Calculated properties

[r2SCAN meta-GGA] Ba2SrO3 (Immm, #71): highest mode slope = 4.8 cm-1/GPa, highest mode Gruneisen parameter = 1.17, least Gruneisen parameter of modes from 50 cm-1 = 0.8, bulk modulus = 80 GPa
[r2SCAN+U] Na2WF7 (C2/c, #15): largest spin moment within a sphere = 0.47 μB
[r2SCAN+U] rock-salt MnO (Fm-3m), (100) surface, on: cation: adsorption energy of CO on a metal or metalloid ion = -0.26 eV, adsorption energy of H2O on a metal or metalloid ion = -0.54 eV, adsorption energy of CO on a metal or metalloid ion less that of H2O = 0.28 eV
[r2SCAN with HSE06 band edges] Cu3P4S3Br3 (Pnma, #62), V_Br, Wyckoff position 8d at (0.2, 0.05, 0.84), chemical potentials set by the host's decomposition phases: formation energy with Fermi level at valence band top (charge +1) = 0.64 eV, formation energy with Fermi level at valence band top (charge 0) = 3.28 eV, formation energy with Fermi level at valence band top (charge -1) = 4.35 eV